Computed values

With r2SCAN+U shifted to the HSE06 gap, we obtain for C4Mn3O12Sr (R32) an onset of direct absorption at 1 per μm of 5.33 eV, a computed onset above band gap of 0.10 eV, an onset of direct absorption at 10 per μm of 5.83 eV, a direct absorption at 589 nm of 0.00 per μm and an efficiency of an ideal solar cell 0.5 μm thick by direct absorption of 0.0 %.
With HSE06+SOC, we obtain for the SiGe (Ge fraction 0.96875)/AlPSb (Sb fraction 0.4375) interface on a (110) MgS0.9375Se0.0625 substrate a hole barrier from the first layer into the second of 0.751 eV, a computed first layer's gap of 0.674 eV and a computed second layer's gap of 1.206 eV.